Calculated properties

At the RS-DDH level, Ca1 H4 K1 Rb1 in I4mm (+1.8% shear strain between [001] and [100]) shows a computed E_gap of 5.95 eV.
According to r2SCAN+rVV10, YInTe3 in Ama2 has an E above hull of 41 meV/atom, an E_coh of 3.91 eV per atom, a ρ of 5.16 g/cm3 and a formation energy with SOC of -1.005 eV per atom.
According to r2SCAN with HSE06 band edges, Ba vacancy in Ba2Y2O5 in C2/m (remark: further charges may be stable) has a (2+/0) defect level above the top of the valence band of 0.50 eV, a (2+/0) defect level below the bottom of the conduction band of 3.85 eV, a (-/2-) defect level above the top of the valence band of 1.13 eV and a (-/2-) defect level below the bottom of the conduction band of 3.22 eV.
According to r2SCAN+SOC, conduction electrons in lanthanum orthoantimonate in P21/c has a Seebeck coefficient at room temperature and a carrier concentration of 1e+18 cm⁻³ of -415 μV/K, a Seebeck coefficient at room temperature and a carrier concentration of 1e+19 cm⁻³ of -224 μV/K and a Seebeck coefficient at room temperature and a carrier concentration of 1e+20 cm⁻³ of -77 μV/K.
At the PET-MAD-S 1.6 (machine-learned potential) level, Mg2CdSn2Te5 in R3m (on the lattice of Mg2CdZn2Te5) shows a frequency of the lowest Γ-point optical mode (negative values denote imaginary frequencies) of -36.42 cm^-1.
At the PBEsol level, Al3 Ir1 Pt2 in Cmmm (on the lattice of IrCu2Al3) shows a near-Fermi-level density of states (DOS, window half-width ≈ 0.2 eV) of 0.448 states/eV per atom, a free-carrier plasma energy averaged over all directions of 6.064 eV and a ρ_0λ averaged over transport directions of 9.689 10⁻¹⁶ Ω m².
According to r2SCAN, Ir1 Rh3 Si4 Y2 in P-4m2 has an average Bader charge of Y of 1.78 e, an average Bader charge of Rh of -1.06 e, an average Bader charge of Ir of -1.79 e and an average Bader charge of Si of 0.35 e.
At the PBEsol level, Ge1 Hf2 Si1 in Amm2 (on the lattice of Ti2SiGe) (remark: doubtful) shows a Fermi velocity averaged over the Fermi surface of 5.520 10⁵ m/s.
At the r2SCAN level, Ca1 Ga1 Ir1 Y1 in Amm2 shows an occupation n_4d per Y atom of 2.0, an E_F-referenced center of mass of the occupied Y 4d partial DOS of -2.20 eV, an occupation n_5d per Ir atom of 8.3, an E_F-referenced center of mass of the occupied Ir 5d partial DOS of -2.43 eV, an occupation n_4s per Ga atom of 1.4 and an E_F-referenced center of mass of the occupied Ga 4s partial DOS of -6.54 eV.
At the r2SCAN level, CaPt in Cmcm shows a ρ of 8.58 g/cm3, an E_coh of 4.82 eV per atom and an electronic DOS g(E_F) of 0.131 per eV per atom.
According to HSE06, Ca2 H4 Ni1 in C2/c has a computed E_g^dir of 2.23 eV and a computed E_gap with SO coupling of 2.13 eV.
According to LDA, Cu2 Se1 Sn1 Te2 in Cmc21 has a near-Fermi-level density of states (DOS, window half-width ≈ 0.4 eV) of 0.373 states/eV per atom.